- cubic AlIr₂Mg in Fm-3m, cubic: RPA on RPBE's orbitals, for r2SCAN's lowest face surface energy by the RPA 2.41 J/m²